First-principles data

Crystal  Space group  Theory  Result
Pb4SSe2Te  R3m  SevenNet-0 (machine-learned potential)  unit cell volume (hexagonal axes) 734.8 Å³; number of atoms in the cell 24; volume per atom 30.62 Å³
AuSr2As  P21/m  r2SCAN  unit cell volume 232.7 Å³; number of formula units Z 2
Y5Mo2O12  C2/m  r2SCAN  unit cell volume (38 atoms) 500.1 Å³
ScTeSe  Cmcm  r²SCAN+rVV10  unit cell volume (12 atoms) 318.8 Å³; volume per atom 26.57 Å³
Cu3Au5  I4mm  HSE06  unit cell volume 249.4 Å³; number of formula units Z 2
GaZn2Ag  P4/mmm  PBEsol  unit cell volume (4 atoms) 61.62 Å³
pyrite-type CdS2  Pa-3  r2SCAN  unit cell volume (12 atoms) 255.6 Å³; volume per atom 21.30 Å³
Cr4SrBaO8  P-31m  r2SCAN  unit cell volume (14 atoms) 208.7 Å³
ordered Hf0.5Ti0.5Ge  Amm2  PET-MAD-S 1.6 (machine-learned potential)  unit cell volume (8 atoms) 137.0 Å³
fcc palladium  -  PBE  unit cell volume 61.23 Å³; number of atoms in the cell 4
La2BaO4  Fd-3m  r2SCAN  unit cell volume (56 atoms) 1155 Å³
AlCa3O  Pm-3m  r²SCAN-L  unit cell volume (Z = 1) 110.8 Å³
Cd2KRbF6  Fm-3m  PBE  unit cell volume 714.9 Å³; number of atoms in the cell 40
Bi3Mg4Li4As  P-43m  PBEsol+D3  unit cell volume (Z = 1) 280.3 Å³; volume per atom 23.36 Å³
BaVF6  R-3m  SevenNet-0 (machine-learned potential)  unit cell volume (hexagonal axes) 357.2 Å³; number of atoms in the cell 24
KZr2Te3  P-6m2  r2SCAN  unit cell volume (6 atoms) 171.1 Å³
stannite-type copper zinc germanium sulfide  -  LDA  unit cell volume 282.8 Å³; number of atoms in the cell 16
Ga2In3P2Sb3  R3m  LDA  unit cell volume (hexagonal axes) 835.7 Å³; number of atoms in the cell 30
CsCl-type ZnY  -  MS2  unit cell volume 44.57 Å³; number of formula units Z 1
ordered Si2.5Ge0.5C2  Imm2  PET-MAD-S 1.6 (machine-learned potential)  unit cell volume (20 atoms) 237.8 Å³
Ba2CuSe3  P-6  r2SCAN  unit cell volume (6 atoms) 236.6 Å³; volume per atom 39.44 Å³
InSbS3  Cmc21  rev-vdW-DF2  unit cell volume (Z = 4) 479.0 Å³; volume per atom 23.95 Å³
InAgOCl2  Pmmn  r²SCAN+rVV10  unit cell volume 201.7 Å³; number of formula units Z 2
PtRh2Lu3  P4/mmm  r2SCAN  unit cell volume 113.6 Å³; number of formula units Z 1
Ga3AlO6  Cm  GFN1-xTB (tight binding)  unit cell volume 221.1 Å³; number of atoms in the cell 20
Au2Sr3BaO  Immm  MACE-MPA-0 (machine-learned potential)  unit cell volume 438.9 Å³; number of atoms in the cell 14
GaAg2Rh  P4/mmm  r2SCAN  unit cell volume (4 atoms) 62.12 Å³; volume per atom 15.53 Å³
InB3P2As2  P3m1  rev-vdW-DF2  unit cell volume 127.2 Å³; number of atoms in the cell 8
ZrLu3N4  P63/mmc  r2SCAN  unit cell volume (Z = 2) 206.6 Å³; volume per atom 12.91 Å³
ScMg4O4N  I4/mmm  r2SCAN  unit cell volume 197.2 Å³; number of atoms in the cell 20; volume per atom 9.860 Å³
KB2NbO6  R-3  r²SCAN+D3(BJ)-ATM  unit cell volume (hexagonal axes, Z = 3) 370.2 Å³
GaB2P3  P3m1  HISS  unit cell volume (Z = 1) 84.61 Å³